1. NaZnCrCl6 (space group P-31c): r²SCAN+U net moment 0.00 μB/formula unit
2. TaRhCo4 (space group F-43m): HSE06 hybrid DFT net magnetic moment 7.61 μB/formula unit